Simulation summary

## Cu₃BiS₄ (space group Pmn2₁, no. 31)
Ziman's formula (on r2SCAN's electron-phonon coupling, with PBEsol's spin-orbit correction) results
phonon-limited TCR at 300 K: 0.355 % per K